Simulation summary

Crystal	Space group	Functional	Result
defect pyrochlore KNbO3	-	SCAN	computed width of the largest electronic gap close to EF 3.567 eV; computed HOMO-LUMO energy gap ΔEHL 3.567 eV
orthorhombic SrFe4Sn6	#42	DFT (r2SCAN)	electronic density of states N(EF) with SO coupling 0.42 per eV per atom
double perovskite La2ZnTiO6	-	r²SCAN shifted to the HSE06 gap	photon energy at which the direct absorption coefficient reaches 1 μm⁻¹ 4.80 eV; computed absorption edge offset above Eg 0.11 eV; photon energy at which the direct absorption coefficient reaches 10 μm⁻¹ 5.01 eV; coefficient of direct absorption for 589 nm light 0.00 per μm; ideal PCE at 0.5 μm absorber thickness (direct transitions only) 0.0 %
tetragonal Cs2CuBrCl3	#107	r²SCAN+rVV10	dNN(Cu–Cl) 2.32 Å; dNN(Cu–Br) 2.48 Å; dNN(Cs–Cl) 3.42 Å